tetragonal ZrSiO4 (I4_1/amd)
functional: r²SCAN (on a learned potential's structures, which DFT didn't relax again where its forces were small, with any size correction from that potential's own relaxations)
migration barrier for interstitial Cu along the easiest path: 0.037 eV